Computed values

SevenNet-l3i5 (machine-learned potential) run on C2 Nb1 Ti1 (R3̄m, #166) finished: volume of the conventional unit cell (hexagonal axes) = 129.8 Å³, number of atoms in the cell = 12
r²SCAN+D3(BJ) run on Ge2 O7 Y2 (C2/m, #12) finished: volume of the conventional unit cell = 307.7 Å³, number of atoms in the cell = 22, volume per atom = 13.99 Å³